Computed values

Q: What does LDA give for BeAg2SnSe4 (I-42m) (+2% biaxial strain in the (001) plane, other dimensions held)?
A: The D(E) averaged from about 0.2 eV below to about 0.2 eV above EF is 0.145 states/eV per atom.

Q: What does BEEF-vdW give for IrCu5 (P4/mmm)?
A: The D(E) averaged from about 0.2 eV below to about 0.2 eV above EF is 0.665 states/eV per atom.